Calculated properties

According to r2SCAN+rVV10, Cl6 I1 Pu1 (space group No. 12) has a hole mass (along b) of 1.1 m_e. According to r2SCAN+rVV10, Ga1 I4 K1 Tl2 (space group No. 10) has a hole mass (at 17° from the normal to the ab plane) of 0.36 m_e, a hole mass (at 17° from a) of 0.38 m_e and a hole mass (along b) of 0.42 m_e. At the r2SCAN+rVV10 level, Ce1 Cu2 Rb2 Se4 (space group No. 12) shows a hole mass (along b) of 0.47 m_e and a hole mass (along a) of 12 m_e. At the r²SCAN level, At1 K2 O6 Rb3 (space group No. 12) shows a hole mass (at 5° from [101]) of 5.4 m_e, a hole mass (at 4° from [10−1]) of 11 m_e and a hole mass (along b) of 36 m_e. According to r²SCAN, K2 O8 Pr1 Rb1 V2 (space group No. 164) has a hole mass (in the ab plane) of 4.7 m_e and a hole mass (along c) of 5.1 m_e. According to r2SCAN+rVV10, C11H15NO2 (space group No. 4) has a hole mass (at 3° from [101]) of 4.6 m_e, a hole mass (along b) of 6.1 m_e and a hole mass (at 22° from a) of 22 m_e. According to r²SCAN, As5 B1 O20 Pb6 (space group No. 81) has a hole mass (in the ab plane) of 7.7 m_e and a hole mass (along c) of 2.2 m_e. At the r2SCAN+rVV10 level, Ag2 Li1 Se4 V1 (space group No. 121) shows a hole mass (in the ab plane) of 1.0 m_e and a hole mass (along c) of 43 m_e. At the r2SCAN+rVV10 level, Ba1 Mg1 P2 Sr1 (space group No. 36) shows a hole mass (along c) of 0.65 m_e, a hole mass (along a) of 0.66 m_e and a hole mass (along b) of 1.4 m_e. According to r²SCAN, Cr5 Ga1 Se8 (space group No. 12) has a hole mass (at 17° from [10−1]) of 0.51 m_e, a hole mass (along b) of 2.0 m_e and a hole mass (at 23° from [101]) of 4.8 m_e. At the r²SCAN level, CsMg2P3O10 (space group Pbcn) shows a hole mass (along a) of 4.2 m_e, a hole mass (along b) of 8.2 m_e and a hole mass (along c) of 18 m_e. According to r2SCAN+rVV10, C3H6N2O2S (space group No. 14) has a hole mass (along b) of 5.7 m_e, a hole mass (along a) of 6.9 m_e and a hole mass (normal to the ab plane) of 11 m_e. At the r2SCAN+U level, Mn3 O6 Te1 (space group No. 148) shows a hole mass (in the ab plane) of 5.8 m_e and a hole mass (along c) of 6.5 m_e. At the r2SCAN+rVV10 level, Bi2 Cs2 In1 Na1 (space group No. 72) shows a hole mass (along a) of 0.32 m_e, a hole mass (along c) of 0.98 m_e and a hole mass (along b) of 3.4 m_e. According to r2SCAN+rVV10, (C4H10N2)(C6H6O2) (space group No. 2) has a hole mass (at 8° from a) of 3.5 m_e and a hole mass (at 9° from the normal to the ac plane) of 14 m_e. At the r2SCAN+rVV10 level, C8H24N6NiO4 (space group No. 2) shows a hole mass (at 12° from a) of 2.3 m_e, a hole mass (at 18° from the normal to the ac plane) of 7.3 m_e and a hole mass (at 6° from the normal to the ab plane) of 29 m_e.